DFT results

HSE06 hybrid DFT gives a Mo interstitial in wolframite-type magnesium molybdate (remark: further charges may be stable) a transition level above valence band (+6/+5) of 1.06 eV, a transition level below conduction band (+6/+5) of 2.88 eV, a transition level above valence band (+4/+2) of 1.90 eV and a transition level below conduction band (+4/+2) of 2.05 eV.
GGA-PBEsol predicts that Au4 Hf1 Mg3(110) surface [P4/mmm] (slab thickness = 9.1 Å) has a surface energy of 1.16 J/m2.
r2SCAN meta-GGA gives As1 Bi1 C2 Sc4 [P$\bar{6}$m2] a plasma frequency of 4.59 eV, a rms Fermi velocity of 7.63 ×10⁵ m/s, a resistivity times mean free path of 19.9 ×10⁻¹⁶ Ω m², a lowest plasma frequency of 0.15 eV, a highest plasma frequency of 5.63 eV and a resistivity times mean free path along best axis of 13.3 ×10⁻¹⁶ Ω m².
HSE06 hybrid DFT gives Ba1 Ga1 Zn1(11$\bar{2}$0) surface [P6$_{3}$/mmc] (slab thickness = 6.5 Å) a calculated band gap of 0.00 eV.
HSE06 hybrid DFT predicts that a Zr-for-Hf substitution adjacent to an O interstitial in monoclinic hafnia has a metastable transition level above valence band (-1/-2) of 2.07 eV and a metastable transition level below conduction band (-1/-2) of 3.62 eV.
r2SCAN+U predicts that Np1 O6 Pa1 Sr2 [P2$_{1}$/c] has an energy above hull of 2 meV/atom and a density of 7.52 g/cm³.
HSE06+D3(BJ) predicts that Mo1 Re1 Se6 Ta1 [Cm] has a calculated band gap of 0.99 eV.
r2SCAN meta-GGA gives Ag1 In3 La1 Pt2 Y2 [Amm2] a unscreened plasma energy of free electrons of 3.57 eV, a least unscreened plasma energy over polarisations of 2.45 eV, a lowest plasmon of 12.06 eV, a plasmonic quality −ε1/ε2 at 633 nm of 0.14, a sunlight absorbed by an opaque piece of 43 % and a daylight through a 10 nm film of 27 %.
r2SCAN meta-GGA gives a hole trapped by its own lattice distortion in ordered GaSb$_{0.125}$As$_{0.875}$ [F$\bar{4}$3m] (remark: no self-trapped carrier was found) a trapping energy of 0.00 eV.
rMS-RPBEl gives ordered MgS$_{0.25}$Te$_{0.75}$ [Cm] ((001) in-plane biaxial strain of +2%, no out-of-plane cell relaxation) an energy relative to the unstrained cell of 6.355 meV/atom and a mean in-plane stress, positive in tension of 1.565 GPa.
r2SCAN meta-GGA predicts that Hf3 O1(11$\bar{2}$0) surface [R$\bar{3}$c] has a work function of 3.76 eV.
r2SCAN meta-GGA gives Cu1 Fe1 Ni1 Rh1 [F$\bar{4}$3m] a formation energy of -0.08 eV/atom.
r2SCAN meta-GGA predicts that kröhnkite-type Na$_{2}$Cd(SO$_{4}$)$_{2}$·2H$_{2}$O has a field gradient Vzz (S) of -1.21 ×10²¹ V/m², a field gradient's asymmetry (S) of 0.55, a quadrupole coupling size (S) of 2.04 MHz and a highest NQR line (S) of 1.07 MHz.
r2SCAN meta-GGA gives a neutral Si vacancy in C41 Si39 [P$\bar{4}$] (Si-rich chemical potentials) a formation energy of 5.14 eV.
r2SCAN meta-GGA gives Cu1 Ni2 Si2 [Pmc2$_{1}$] a density of 6.71 g/cm³, an energy above competing phases of 27 meV/atom, a cohesive energy of 4.86 eV/atom and a states at Fermi level of 0.30 per eV per atom.
WC+SOC predicts that Ba1 Pd1 Si2 Sn1 [I4mm] has a density of states within about 0.2 eV of the Fermi level of 0.361 states/eV per atom.